With HSE06, we obtain for monoclinic Rb<sub>2</sub>Ni<sub>2</sub>PuS<sub>4</sub> (rubidium nickel plutonium sulfide) [#12] a theoretical E<sub>g</sub> (one spin channel) of 3.49 eV.
Calculations on tetragonal Li<sub>2</sub>CaYF<sub>8</sub> (lithium calcium yttrium fluoride) [#82] with HSE06 yield a theoretical E<sub>g</sub> (one spin channel) of 10.61 eV.
With HSE06, we obtain for GdNiO3 [R-3c] a theoretical E<sub>g</sub> (one spin channel) of 3.99 eV.